Computed values

With r2SCAN, from the Fermi surface, we obtain for CeCo2Si2 [I4/mmm] a mean intraband plasma frequency of 3.41 eV. Calculations on Hf4SbN3 [P63/mmc] with r2SCAN, from the Fermi surface yield a mean intraband plasma frequency of 4.06 eV.